DFT results

Sc₃HfCu₂ [No. 123]; r2SCAN meta-GGA; energy above the convex hull 46 meV per atom; atomization energy per atom 4.52 eV per atom; N(EF) 0.80 per eV per atom; band-structure Sommerfeld coefficient γ_band 11.34 mJ/(mol K²); crystal density 6.41 g/cm³; formation energy E_f calculated with spin–orbit coupling (SOC) -0.149 eV per atom